r2SCAN shifted to the HSE06 gap with spin–orbit coupling gives Cd3BeTe4 (P-43m) a direct absorption at 589 nm of 2.3 per μm and an efficiency of an ideal solar cell 0.5 μm thick by direct absorption of 23.6 %.
r2SCAN shifted to the HSE06 gap predicts that ZnBe3Te4 (P-43m) has a direct absorption at 589 nm of 0.00 per μm and an efficiency of an ideal solar cell 0.5 μm thick by direct absorption of 4.1 %.